Q: What does r²SCAN give for Ca<sub>2</sub>AgCu<sub>2</sub> (#15)?
A: The conventional cell volume is 424.3 Å³, the number of atoms in the cell is 20 and the volume per atom is 21.22 Å³.

Q: What does SevenNet-l3i5 (machine-learned potential) give for HfZrN (#10)?
A: The conventional cell volume is 95.39 Å³, the number of formula units Z is 2 and the volume per atom is 15.90 Å³.

Q: What does AM05 give for Hf2Ti7 (Amm2)?
A: The conventional cell volume is 317.0 Å³ and the number of formula units Z is 2.

Task: estimate the r²SCAN result for UB<sub>12</sub> (#225).
Answer: conventional cell volume 413.4 Å³ and number of atoms in the cell 52

Task: estimate the SevenNet-l3i5 (machine-learned potential) result for Pb<sub>4</sub>SnSe<sub>2</sub>Te<sub>3</sub> (#12).
Answer: conventional cell volume 652.9 Å³ and number of formula units Z 2

Q: What does PET-OMat-S (machine-learned potential) give for CrRhPtPd (#99)?
A: The conventional cell volume (Z = 1) is 56.44 Å³ and the volume per atom is 14.11 Å³.

Task: estimate the MACE-MPA-0 (machine-learned potential) result for Cd<sub>3</sub>Zn<sub>2</sub>Se<sub>3</sub>Te<sub>2</sub> (#160).
Answer: conventional cell volume (hexagonal axes) 717.7 Å³ and number of atoms in the cell 30

Task: estimate the vdW-DF3-opt1 result for Nb<sub>4</sub>W<sub>2</sub>SiGe<sub>3</sub> (#38).
Answer: conventional cell volume 315.8 Å³ and number of atoms in the cell 20

Q: What does PET-OMat-S (machine-learned potential) give for KNa3SiCN4 (Cm)?
A: The conventional cell volume is 331.8 Å³ and the number of atoms in the cell is 20.

Task: estimate the r²SCAN result for KCaF3 (Pnma).
Answer: conventional cell volume (Z = 4) 331.0 Å³

Task: estimate the r2SCAN+rVV10 result for Rb2AgTaSe4 (Fddd).
Answer: conventional cell volume (64 atoms) 2028 Å³

Task: estimate the r²SCAN result for NaAlSiS4 (I-4).
Answer: conventional cell volume (Z = 2) 338.4 Å³

Task: estimate the r²SCAN result for ZnMo<sub>2</sub>O<sub>7</sub> (#15).
Answer: conventional cell volume 464.8 Å³ and number of formula units Z 4

Q: What does r²SCAN give for Tl<sub>3</sub>CrWCl<sub>9</sub> (#160)?
A: The conventional cell volume (hexagonal axes) is 1123 Å³, the number of atoms in the cell is 42 and the volume per atom is 26.73 Å³.

Q: What does PBE give for InTaO<sub>4</sub> (#65)?
A: The conventional cell volume (12 atoms) is 152.8 Å³.

Task: estimate the r²SCAN result for hexagonal Mg<sub>2</sub>Ni.
Answer: conventional cell volume 301.0 Å³ and number of atoms in the cell 18

Task: estimate the r²SCAN result for tI32-BaGe<sub>3</sub>.
Answer: conventional cell volume 788.2 Å³ and number of atoms in the cell 32

Task: estimate the SevenNet-l3i5 (machine-learned potential) result for HfNb3N4 (Pm-3m).
Answer: conventional cell volume (Z = 1) 89.50 Å³

Q: What does r²SCAN give for BaCrO<sub>3</sub> (#194)?
A: The conventional cell volume (10 atoms) is 136.8 Å³.

Q: What does PET-OMat-S (machine-learned potential) give for Mg<sub>2</sub>SSe (#156)?
A: The conventional cell volume (4 atoms) is 99.84 Å³ and the volume per atom is 24.96 Å³.

Task: estimate the r2SCAN+rVV10 result for BeSb<sub>2</sub> (#164).
Answer: conventional cell volume 154.5 Å³ and number of formula units Z 2

Task: estimate the PBE result for Sc<sub>2</sub>RuB<sub>6</sub> (#191).
Answer: conventional cell volume 83.70 Å³ and number of atoms in the cell 9

Q: What does r2SCAN+SOC give for HfHgCu4 (F-43m)?
A: The conventional cell volume (Z = 4) is 336.5 Å³.

Task: estimate the r2SCAN+U+rVV10 result for Fe<sub>14</sub>O<sub>21</sub>·3H<sub>2</sub>O (#5).
Answer: conventional cell volume 821.0 Å³, number of atoms in the cell 88 and volume per atom 9.330 Å³